Computed values

At the r²SCAN level, HfZr3Ge2 (Fmm2) shows a hull distance of 2 meV atom⁻¹, a cohesive energy per atom of 5.98 eV atom⁻¹, a DOS at E_F of 0.46 per eV per atom, an unenhanced Sommerfeld coefficient γ of 6.54 mJ/(mol K²), a D_calc of 8.34 g/cm3 and an energy of formation including the spin-orbit interaction of -0.783 eV atom⁻¹.
According to r²SCAN, orthorhombic ordered Nb3In0.75Ga0.25 (Pmmm) has a hull distance of 39 meV atom⁻¹, a cohesive energy per atom of 5.55 eV atom⁻¹, a DOS at E_F of 1.38 per eV per atom, an unenhanced Sommerfeld coefficient γ of 13.04 mJ/(mol K²) and a D_calc of 8.66 g/cm3.
According to r²SCAN, orthorhombic Fe3NiPt4 (Pmma) has a hull distance of 25 meV atom⁻¹, a cohesive energy per atom of 5.47 eV atom⁻¹, a DOS at E_F of 0.46 per eV per atom, an unenhanced Sommerfeld coefficient γ of 8.72 mJ/(mol K²), a D_calc of 15.24 g/cm3 and an energy of formation including the spin-orbit interaction of -0.285 eV atom⁻¹.
At the r²SCAN level, orthorhombic PtZn2 (Immm) shows a hull distance of 33 meV atom⁻¹, a cohesive energy per atom of 3.35 eV atom⁻¹, a DOS at E_F of 0.26 per eV per atom, an unenhanced Sommerfeld coefficient γ of 1.80 mJ/(mol K²), a D_calc of 12.8 g/cm3 and an energy of formation including the spin-orbit interaction of -0.457 eV atom⁻¹.
According to r²SCAN, orthorhombic YMgSn (Pnma) has a hull distance of 41 meV atom⁻¹, a cohesive energy per atom of 3.67 eV atom⁻¹, a DOS at E_F of 0.46 per eV per atom, an unenhanced Sommerfeld coefficient γ of 3.27 mJ/(mol K²), a D_calc of 5.06 g/cm3 and an energy of formation including the spin-orbit interaction of -0.638 eV atom⁻¹.
At the r²SCAN level, Au4Bi (Imma) shows a hull distance of 86 meV atom⁻¹, a cohesive energy per atom of 3.11 eV atom⁻¹, a DOS at E_F of 0.29 per eV per atom, an unenhanced Sommerfeld coefficient γ of 3.45 mJ/(mol K²), a D_calc of 16.44 g/cm3 and an energy of formation including the spin-orbit interaction of 0.135 eV atom⁻¹.
At the r²SCAN level, orthorhombic ScTi2In (Cmcm) shows a hull distance of 33 meV atom⁻¹, a cohesive energy per atom of 4.19 eV atom⁻¹, a DOS at E_F of 0.48 per eV per atom, an unenhanced Sommerfeld coefficient γ of 4.56 mJ/(mol K²) and a D_calc of 5.24 g/cm3.
According to r²SCAN, hexagonal ordered Ti2In0.5Ga0.5N (P-6m2) has a hull distance of 4 meV atom⁻¹, a cohesive energy per atom of 5.46 eV atom⁻¹, a DOS at E_F of 0.45 per eV per atom, an unenhanced Sommerfeld coefficient γ of 4.20 mJ/(mol K²) and a D_calc of 6.17 g/cm3.